| Formula | Symmetry | Functional | Remark | Result |
|---|---|---|---|---|
| hexagonal V₂SbTe | P6̄m2 | GGA-PBEsol | not the ground state | conventional cell volume (4 atoms) 80.26 Å³; volume per atom 20.06 Å³ |
| tetragonal CuCd₂GaS₄ | I4̄ | PET-OMAD-S (machine-learned potential) | - | unit cell volume 339.8 Å³; number of formula units Z 2; volume per atom 21.24 Å³ |
| rhombohedral B₇P₂Bi₃Sb₂ | R3m | SevenNet-l3i5 (machine-learned potential) | - | cell volume V (hexagonal axes, 42 atoms) 730.7 Å³ |
| α-GeTe | R3m | GGA-PBE | - | unit cell volume (hexagonal axes, 6 atoms) 170.6 Å³ |
| La6PtZn5 | Cmmm | GGA-PBEsol | - | volume of the conventional unit cell (Z = 2) 596.5 Å³ |
| orthorhombic LaGaSe₂ | Pmn2₁ | AM05 | - | cell volume V 192.4 Å³; number of atoms in the cell 8 |
| tetragonal PuSiO₄ | I4₁/amd | r²SCAN | - | volume of the unit cell 302.2 Å³; number of formula units Z 4 |
| rhombohedral CuIrS₂ | R3̄m | HSE | - | unit cell volume (hexagonal axes, 12 atoms) 222.0 Å³ |
| tetragonal V₁₂ZnHg₃N₂ | I4mm | SevenNet-0 (machine-learned potential) | - | cell volume 495.1 Å³; number of formula units Z 2; volume per atom 13.75 Å³ |
| Sc4Mg3Zn | P4/mmm | r²SCAN | - | conventional cell volume 176.1 Å³; number of atoms in the cell 8 |
| rhombohedral W₄Ni₉ | R3̄m | r²SCAN | - | volume of the unit cell (hexagonal axes) 464.3 Å³; number of formula units Z 3 |
| double perovskite strontium copper tellurate | - | LAK | - | volume of the conventional unit cell 257.3 Å³; number of formula units Z 2 |
| monoclinic Ag₅Cd | C2/m | r²SCAN | - | unit-cell volume 213.0 Å³; number of atoms in the cell 12 |
| triclinic C₂₀H₁₇ClN₂O₄ | P1 | PET-OMat-S+D3(BJ) (machine-learned potential) | - | cell volume (44 atoms) 430.5 Å³; volume per atom 9.783 Å³ |
| Zr6TcBi2 | P-62m | r²SCAN | - | volume of the unit cell (9 atoms) 204.0 Å³; volume per atom 22.67 Å³ |
| MgPtPdAl | F-43m | MACE-MPA-0 (machine-learned potential) | - | unit-cell volume (16 atoms) 242.0 Å³ |
| trigonal RbTlZn₂Bi₂ | P3̄m1 | GGA-PBEsol | - | unit cell volume (6 atoms) 190.2 Å³; volume per atom 31.70 Å³ |
| tetragonal BaTlPb₂ | P4/mmm | r²SCAN | - | volume of the unit cell 133.2 Å³; number of atoms in the cell 4; volume per atom 33.31 Å³ |
| trigonal CsLuCdBr₆ | P312 | MACE-MPA-0 (machine-learned potential) | - | volume of the conventional unit cell 382.2 Å³; number of atoms in the cell 9 |
| monoclinic MgZnO₂ | Cm | GGA-PBEsol | - | unit-cell volume 189.7 Å³; number of formula units Z 4 |
| orthorhombic TiWNi₂Al₄ | Pmm2 | PET-OMat-S (machine-learned potential) | - | conventional cell volume 112.8 Å³; number of atoms in the cell 8 |
| trigonal RbSbTeO₆ | P312 | r²SCAN | - | cell volume (9 atoms) 152.5 Å³; volume per atom 16.95 Å³ |
| trigonal HgZnSSe | P3m1 | Stillinger-Weber (force field) | - | cell volume V 95.07 Å³; number of formula units Z 1; volume per atom 23.77 Å³ |
| monoclinic Nb₂Mo₂O₁₁ | C2 | r²SCAN | - | volume of the unit cell 423.6 Å³; number of formula units Z 2 |
| tetragonal Ta₂NbRu | P4/mmm | GGA-PBEsol | - | volume of the unit cell (4 atoms) 65.31 Å³ |
| hexagonal ScHfPd₆ | P6₃/mmc | r²SCAN | - | volume of the unit cell 252.0 Å³; number of formula units Z 2 |
| orthorhombic ZnPb₂Sn₂Te₅ | Imm2 | SevenNet-l3i5 (machine-learned potential) | - | volume of the unit cell 644.1 Å³; number of formula units Z 2 |
| orthorhombic Sr₃In₈Sn₃ | Immm | r2SCAN+rVV10 | - | unit cell volume 795.8 Å³; number of formula units Z 2 |
| tetragonal Ni₅Pd₄ | I4/mmm | r²SCAN | - | volume of the unit cell (18 atoms) 227.7 Å³ |
| monoclinic Sb₄As₃I₃ | Cm | PBE+D3(BJ) | - | unit-cell volume 605.4 Å³; number of atoms in the cell 20; volume per atom 30.27 Å³ |
| trigonal GaAl₂B₅N₈ | P3m1 | HSE06+D3(BJ) | - | conventional cell volume 169.1 Å³; number of formula units Z 1 |
| rhombohedral NaCuBr₂ | R3̄m | r2SCAN+rVV10 | - | volume of the unit cell (hexagonal axes, 12 atoms) 262.3 Å³ |